Simulation summary

We ran PET-OMat-S (machine-learned potential) on Au₂PdMg₈ in Immm, #71 and found that its cell volume V is 427.6 Å³ and its number of formula units Z is 2.

When alpha-BiB₃O₆ is calculated with GGA-PBEsol, the volume of the unit cell (20 atoms) is 231.8 Å³ and the volume per atom is 11.59 Å³.

We ran GGA-PBEsol on IrVGe in F4̄3m, #216 and found that its cell volume V is 192.3 Å³, its number of formula units Z is 4 and its volume per atom is 16.03 Å³.

When SiGe₄C in P3m1, #156 is calculated with LDA, the volume of the conventional unit cell (Z = 1) is 107.3 Å³.

We ran r2SCAN+rVV10 on U₂AgNa₂Se₆ in C2/m, #12 and found that its conventional cell volume (Z = 2) is 590.3 Å³.

We ran r²SCAN on Co₄MnTa in F4̄3m, #216 and found that its unit cell volume (Z = 4) is 295.0 Å³ and its volume per atom is 12.29 Å³.

When Ga₂RhK in P4/nmm, #129 is calculated with r2SCAN+rVV10, the unit cell volume (Z = 2) is 213.6 Å³.

We ran GGA-PBEsol on Sn₃Ge₃Pb₂ in R3m, #160 and found that its unit cell volume (hexagonal axes) is 759.9 Å³ and its number of formula units Z is 3.